First-principles data

Q: What does PBEsol give for LiMgPtSb (F-43m)?
A: The volume of the conventional unit cell (Z = 4) is 269.5 Å³ and the volume per atom is 16.84 Å³.

Task: estimate the EAM (force field) result for W2Zr (Fd-3m).
Answer: unit-cell volume (24 atoms) 444.3 Å³